Computed values

[DFT (r2SCAN)] Cs2KSrF6 [Fm-3m]: magnetic moment = 1.0 μB per formula unit
[DFT (r2SCAN)] Cs2SrMn2F8 [R-3m] (remark: another spin order may be lower): magnetic moment = 10.00 μB per formula unit
[DFT (r2SCAN)] Pt4NiAl2Co3 [Amm2] (remark: another spin order may be lower): magnetic moment = 6.65 μB per formula unit
[DFT (r2SCAN)] cubic KCsTe [No. 216]: magnetic moment = 0.00 μB per formula unit
[r2SCAN+rVV10] RbCu3S2 [C2/m]: magnetic moment = 0.00 μB per formula unit
[DFT (PBE)] orthorhombic ZnNiGd [No. 62]: magnetic moment = 0.00 μB per formula unit
[DFT (r2SCAN)] RbCu6O8 [Pmmm] (remark: the magnetic order is undecided): magnetic moment = 0.72 μB per formula unit
[DFT (r2SCAN)] Er2Cu2In [P4/mbm] (remark: 4f moments left out): magnetic moment = 0.00 μB per formula unit
[PBEsol+SOC] V2CoC [R3m]: magnetic moment = 0.45 μB per formula unit
[DFT (r2SCAN)] rhombohedral CeSbNTe₂ [No. 166]: magnetic moment = 0.00 μB per formula unit
[r2SCAN+rVV10] triclinic C₄H₁₀Br₂CuN₁₀ [No. 2]: magnetic moment = 1.00 μB per formula unit
[r2SCAN+U] orthorhombic Mn₄BaO₅ [No. 71]: magnetic moment = 0.00 μB per formula unit
[DFT (r2SCAN)] TbOs2Si2 [I4/mmm] (remark: 4f moments left out): magnetic moment = 0.00 μB per formula unit
[DFT (r2SCAN)] rhombohedral Ga₁₀CdO₁₆ [No. 160]: magnetic moment = 0.00 μB per formula unit
[HSE06+D3] orthorhombic Cu₃SbTe₂Br₂ [No. 51]: magnetic moment = 0.00 μB per formula unit
[r2SCAN+rVV10] rhombohedral Ir₂Sb₃As₃ [No. 148]: magnetic moment = 0.00 μB per formula unit
[r2SCAN+rVV10] monoclinic BiCsGeS₄ [No. 14]: magnetic moment = 0.00 μB per formula unit
[DFT (r2SCAN)] SrCoZn3 [Pm-3m]: magnetic moment = 0.00 μB per formula unit
[HSE06+D3] ZrRhSb [F-43m]: magnetic moment = 0.00 μB per formula unit
[DFT (PBEsol)] orthorhombic Fe₂MnGe₃ [No. 65] (remark: other calculations of this phase find no net moment): magnetic moment = 4.64 μB per formula unit
[r2SCAN+U] rhombohedral Co₂NiAsO₆ [No. 146]: magnetic moment = 0.00 μB per formula unit
[r2SCAN+U] orthorhombic CrFeMnO₄ [No. 74]: magnetic moment = 3.00 μB per formula unit
[HSEsol] orthorhombic Mo₂BaF₈ [No. 71] (remark: not the ground state): magnetic moment = 6.00 μB per formula unit
[r2SCAN+rVV10] Mg3In2AlP3Se2S [Pmc21]: magnetic moment = 0.00 μB per formula unit
[MS-B86bl] CoPtNi2Ag4 [I4mm] (remark: another spin order may be lower): magnetic moment = 3.01 μB per formula unit
[DFT (r2SCAN)] tetragonal Os₅Hf₃Sc₄ [No. 123]: magnetic moment = 0.00 μB per formula unit
[MS-B86bl] VTe2 [P63mc] (remark: another spin order may be lower): magnetic moment = 1.32 μB per formula unit
[DFT (r2SCAN)] orthorhombic Ir₂Co [No. 71]: magnetic moment = 1.63 μB per formula unit
[TASK] PrAlO3 [R-3c] (remark: other calculations of this phase find no net moment): magnetic moment = 2.00 μB per formula unit
[BLYP] filled skutterudite Os₄EuSb₁₂: magnetic moment = 6.20 μB per formula unit
[r2SCAN+rVV10] monoclinic NbCrS₂ [No. 7]: magnetic moment = 0.00 μB per formula unit
[r2SCAN+U+rVV10] rhombohedral CrAg₂KCl₆ [No. 146]: magnetic moment = 3.0 μB per formula unit